Calculated properties

Sc6FeSn2 in P-62m, No. 189; DFT (r2SCAN); G-modulus: 43.6 GPa; Young's modulus: 109 GPa; Poisson coefficient: 0.25; calculated density: 4.61 g cm⁻³; bulk modulus: 72.1 GPa; A^U: 0.85
KC12(PF6) in P-1, No. 2; r²SCAN+rVV10; bulk modulus B: 75 GPa
MoNb6In in Pm-3, No. 200; SOGGA11 (remark: without LO-TO splitting); maximum zone-center phonon frequency (no LO-TO splitting): 232 1/cm
Br3F in Cmc21, No. 36, at 4 GPa; HSE06+D3; calculated direct band gap: 2.889 eV